Simulation summary

BC5La4 (space group P2/m) by r²SCAN => magnetic moment per formula unit 0.00 μB
Au2BeGa2 (space group P-3m1) by r²SCAN => magnetic moment per formula unit 0.00 μB
Bi2CdNpO8 (space group Cmmm) by r²SCAN => magnetic moment per formula unit 1.11 μB
VSn2Se4Te2 (space group C2/m) by rVV10 (remark: not the ground state) => magnetic moment per formula unit 1.22 μB
Co5Ni4Pt (space group P3m1) by PBE (remark: another spin order may be lower) => magnetic moment per formula unit 11.50 μB
Ag2AlBO4 (space group P2_1/c) by r²SCAN => magnetic moment per formula unit 0.00 μB
Cs5Pt4Tl (space group P-42m) by r²SCAN => magnetic moment per formula unit 0.00 μB
AlCY (space group Cmcm) by rev-vdW-DF2 => magnetic moment per formula unit 0.00 μB
Os4Tl3Zr6 (space group I4/mmm) by r²SCAN (remark: the magnetic order is undecided) => magnetic moment per formula unit 0.30 μB
manganese dihydride (MnH2) (space group P-3m1) by r²SCAN+rVV10 => magnetic moment per formula unit 0.00 μB
disodium tetraborate (Na2B4O7) (space group P312) by PBE => magnetic moment per formula unit 0.00 μB
CoCu6Ga8 (space group Pm-3m) by r²SCAN => magnetic moment per formula unit 0.00 μB
CsSe2Y (space group P6_3/mmc) by r²SCAN => magnetic moment per formula unit 0.00 μB
FeSc2AlO6 (space group P-6m2) by r²SCAN+U => magnetic moment per formula unit 0.00 μB
MoReS4 (space group P-6m2) by rev-vdW-DF2 => magnetic moment per formula unit 0.40 μB
Ag3Ni5 (space group Cmmm) by AM05+SOC => magnetic moment per formula unit 1.99 μB
Br6KNb (space group I-4) by r²SCAN+rVV10 => magnetic moment per formula unit 0.00 μB
Ag3F8V (space group Cmcm) by PBE+U => magnetic moment per formula unit 0.00 μB
CdHg4Mg8S16Zn3 (space group I-4m2) by r²SCANh => magnetic moment per formula unit 0.00 μB
Co2NbRu2W (space group Imm2) by r²SCAN (remark: another spin order may be lower) => magnetic moment per formula unit 4.01 μB
CrI6TlV (space group P312) by HISS (remark: another spin order may be lower) => magnetic moment per formula unit 6.00 μB
BaNi10Zr (space group P6/mmm) by PBE (remark: another spin order may be lower) => magnetic moment per formula unit 3.15 μB
Ge2LaMnPt (space group P4/nmm) by PBE => magnetic moment per formula unit 0.00 μB
Hg3Y (space group P6_3/mmc) by r²SCAN => magnetic moment per formula unit 0.00 μB
Ge2Mg5P10Sn3 (space group I-4) by r²SCAN => magnetic moment per formula unit 0.00 μB
Mn9Rh2Te9 (space group P-3) by r²SCAN (remark: the magnetic order is undecided) => magnetic moment per formula unit 23.0 μB
CoSe2Zn (space group P-4m2) by HSE06 (remark: not the ground state) => magnetic moment per formula unit 3.0 μB
L12 Ni3V by LDA (remark: other calculations of this phase find no net moment) => magnetic moment per formula unit 1.07 μB
zincblende chromium antimonide by AM05 (remark: another spin order may be lower) => magnetic moment per formula unit 3.0 μB
ClO4RuSr (space group P-1) by r²SCAN => magnetic moment per formula unit 1.00 μB
LiPd7 (space group Fm-3m) by r²SCAN (remark: the magnetic order is undecided) => magnetic moment per formula unit 1.58 μB
trimanganese silicide (Mn3Si) (space group I4/mmm) by r²SCAN => magnetic moment per formula unit 1.09 μB